Computed values

K3HgPb4 (space group Pmmn) | r²SCAN | ρλ along the worst axis: 214 ×10⁻¹⁶ Ω m²
Na3CmF8 (space group I4/mmm) | r²SCAN | ρλ along the worst axis: 830 ×10⁻¹⁶ Ω m² | degree of transport spin polarisation: 100 %
Er2Au2Sn (space group P42/mnm) | r²SCAN | Fermi-level density of states g(E_F) in the presence of SOC: 0.29 per eV per atom
HfS2 (space group R-3m), Al on Hf's site | r2SCAN+rVV10 with HSE06 band edges (remark: further charges may be stable) | E_ZPL (electron capture, initial charge 0): 1.57 eV | relaxation energy for electron capture in charge state 0: 0.70 eV | ⟨ħω⟩ (e⁻ capture, initial q = 0): 27 meV | S (Huang–Rhys, lower bound) for e⁻ capture at q = 0: 26.0 | classical barrier for electron capture by multiphonon emission at a center of charge 0: 0.27 eV | peak emission energy E_em for electron capture at charge 0 (if radiative): 0.87 eV
triclinic SrWON2 (space group P1, No. 1), carbon substitutional on oxygen, site 1a at 0.25 0.75 0.27 | r2SCAN with HSE06 band edges | transition level ε(3+/4+) measured from the VBM: 0.93 eV
hexagonal SrRh3Si2 (space group P6/mmm, No. 191) | r²SCAN | average volume per atom: 16.7 Å³/atom
trigonal RbLu(SeO4)2 (space group P-3, No. 147) | r²SCAN | Bader partial charge averaged over Rb sites: 0.91 e | Bader partial charge averaged over Lu sites: 2.33 e | Bader partial charge averaged over Se sites: 3.03 e | Bader partial charge averaged over O sites: -1.16 e
tetragonal TiV5Mo4 (space group P4/mmm, No. 123) | r²SCAN | magnetic moment at the Ti site: 0.15 Bohr magnetons
monoclinic RbBiZnS3 (space group P2_1/m, No. 11) | r2SCAN+rVV10 | hull distance: 37 meV/atom | cohesive energy E_c: 3.29 eV atom⁻¹ | mass density: 4.50 g/cm3 | formation energy E_f calculated with spin–orbit coupling (SOC): -0.855 eV atom⁻¹
LaMn4Al8 (space group I4/mmm) | r²SCAN | largest sphere-integrated spin magnetic moment: 2.96 Bohr magnetons | min E(other magnetic orders) − min E(altermagnetic orders): -45 meV per magnetic atom
trigonal Sr6Rh2Pd (space group P-31m, No. 162) | r²SCAN | Pd-site V_zz: 0.08 ×10²¹ V/m² | electric field gradient asymmetry η at the palladium nucleus: 0.00 | absolute value of eQV_zz/h at the palladium nucleus: 1.25 MHz | highest-frequency Pd NQR line: 0.376 MHz
trigonal KNaRuF6 (space group P-31c, No. 163) | r²SCAN | ⟨V_Bader⟩(K): 20.7 Å3 | ⟨V_Bader⟩(Na): 8.3 Å3 | ⟨V_Bader⟩(Ru): 10.6 Å3 | ⟨V_Bader⟩(F): 17.2 Å3
Ni2PdSn (space group Fm-3m) | r²SCAN | Bader partial charge averaged over Ni sites: -0.06 e | Bader partial charge averaged over Pd sites: -0.42 e | Bader partial charge averaged over Sn sites: 0.55 e
Pnma FeB(110) on Pnnm Bi2O2S(011) | r2SCAN+rVV10 | shortest nearest-neighbour distance across the interface: 1.33 Å | interface dipole potential step ΔV: 1.73 eV
glassy silicon-nitrogen-oxygen (78 at.% Si, 17 at.% N and 5 at.% O, ρ = 2.291 g/cm³) | r2SCAN+rVV10 (remark: a learned potential made the glass; this method failed its lab check; its conductivities tend to be low) | Allen–Feldman thermal conductivity κ_AF at T = 100 K: 0.417 W/(m·K) | Allen–Feldman thermal conductivity κ_AF at T = 150 K: 0.565 W/(m·K) | Allen–Feldman thermal conductivity κ_AF at T = 200 K: 0.651 W/(m·K) | Allen–Feldman thermal conductivity κ_AF at T = 250 K: 0.703 W/(m·K) | Allen–Feldman thermal conductivity κ_AF at T = 400 K: 0.772 W/(m·K) | Allen–Feldman thermal conductivity κ_AF at T = 500 K: 0.791 W/(m·K)
orthorhombic Cs2PdSb2 (space group Cmcm, No. 63), holes | r2SCAN + SOC (remark: The undoped crystal's own electrons and holes change the coefficient by 10 μV/K or more up to 10¹⁹ per cm³ at 900 K, and the second set's often at heavier doping and lower temperature too. Those values, of which some even have their sign reversed, hang on the gap, and on giving electrons and holes the same relaxation time. HSE06 gives these bands a gap of 1.23 eV) | S (300 K, doping 1e+18 cm⁻³): 645 μV K⁻¹ | S (300 K, doping 1e+19 cm⁻³): 448 μV K⁻¹ | S (300 K, doping 1e+20 cm⁻³): 255 μV K⁻¹ | S (300 K, doping 1e+21 cm⁻³): 92 μV K⁻¹
monoclinic Mn4SiO4(TeO3)Br2 (space group P2_1/m, No. 11) | r2SCAN+U+rVV10 | d_NN(Si–O): 1.63 Å | d_NN(O–Te): 1.90 Å | d_NN(Mn–O): 2.06 Å | d_NN(Mn–Br): 2.57 Å
U2H2BrCl3 (space group P3m1) | r2SCAN+rVV10 | electron occupation of the 6d subshell per uranium atom: 1.7 | centroid of the occupied U 6d PDOS (E_VBM = 0): -5.20 eV | electron occupation of the 5f subshell per uranium atom: 3.2 | centroid of the occupied U 5f PDOS (E_VBM = 0): -0.36 eV | electron occupation of the 1s subshell per hydrogen atom: 1.1 | centroid of the occupied H 1s PDOS (E_VBM = 0): -4.52 eV
monoclinic Co2MnTe6 (space group C2/m, No. 12) | HSE06 | calculated band gap: 0.00 eV
Ba2Mg2CuP3 (space group P63/mmc), at 600 K | r²SCAN | 3rd-order/2nd-order force ratio in percent for thermal displacements with classical statistics: 27 | 100 × τ_4ph⁻¹/τ_total⁻¹ for heat-carrying modes: 14 | tunnelling contribution as a percentage of thermal conductivity: 10
monoclinic Ba2BiTaO6, barium vacancy defect, in the growth that favours it most | r2SCAN with HSE06 band edges (remark: The perfect crystal gains by a distortion that a defect or a carrier set off in another calculation, so it is probably unstable at 0 K, and these numbers are for the undistorted form) | energy of defect formation with the Fermi level at the gap centre: -0.85 eV
monoclinic NaPb2BiSe4 (space group P2/m, No. 10) | r2SCAN+rVV10 | hull distance: 31 meV/atom | cohesive energy E_c: 3.32 eV atom⁻¹ | mass density: 7.30 g/cm3 | formation energy E_f calculated with spin–orbit coupling (SOC): -0.651 eV atom⁻¹
monoclinic Y6Sb3AsSe2 (space group C2/m, No. 12) | r2SCAN+rVV10 | plasma frequency ω_p: 3.88 eV | rms electron group velocity at E_F: 7.39 ×10⁵ m/s | resistivity–mean free path product (ρλ): 24.6 ×10⁻¹⁶ Ω m² | smallest intraband plasma frequency: 3.63 eV | maximum plasma frequency: 4.00 eV | ρλ product along the best axis: 23.1 ×10⁻¹⁶ Ω m²
Ba3BAsS7 (space group Pnma) | r2SCAN+rVV10 | absolute value of eQV_zz/h at the arsenic nucleus: 7.61 MHz | highest-frequency As NQR line: 4.29 MHz
Na4Pu3WN8 (space group C2/m) | r²SCAN | d_NN(W–N): 2.08 Å | d_NN(Pu–N): 2.10 Å | d_NN(Na–N): 2.54 Å
AgNO3 (space group R3c), Ca on Ag's site | HSE06 (remark: further charges may be stable) | transition level ε(0/+) measured from the VBM: 2.87 eV | transition level ε(0/+) measured down from the CBM: 0.71 eV
hexagonal GdRh5Si3 (space group P6_3/m, No. 176) | r²SCAN | net magnetic moment μ: 0.00 μ_B/atom
rhombohedral BeB12C2 (space group R-3m, No. 166) | r²SCAN | electron occupation of the 2p subshell per boron atom: 2.3 | electron occupation of the 2p subshell per carbon atom: 3.3 | centroid of the occupied C 2p PDOS (E_VBM = 0): -4.09 eV
monoclinic Ga2O3, germanium substitutional on gallium paired with a chlorine substitutional on oxygen | PBE0 | binding energy for Cl_O^+ + Ge_Ga^+ -> (Cl_O–Ge_Ga)^2+ (isolated defects minus complex): -0.84 eV
orthorhombic NaAgHgBr4 (space group Imma, No. 74) | HSE06 | calculated band gap: 1.96 eV
tetragonal BeCdGe2As4 (space group I-42m, No. 121) | HSE06 | average volume per atom: 22.3 Å³/atom
orthorhombic Sr3In2As4 (space group Pnnm, No. 58) | r2SCAN+rVV10 | density of states effective mass for electrons: 0.096 m0 | effective conduction band density of states (300 K): 7.5e+17 cm⁻³ | splitting between the lowest and second-lowest conduction bands: 0.32 eV | valence-band hole effective mass: 0.51 m0 | density of states effective mass of holes: 0.71 m0 | effective valence band density of states (300 K): 1.5e+19 cm⁻³